{"formula": "MgNi4Si2", "sg": "I4/mcm", "xc": "r²SCAN", "energy above the ground-state hull [meV per atom]": 85, "E_coh per atom [eV/atom]": 4.68, "total density of states (TDOS) at EF [per eV per atom]": 0.45, "bare Sommerfeld coefficient [mJ/(mol K²)]": 7.42, "ρ [g/cc]": 6.01}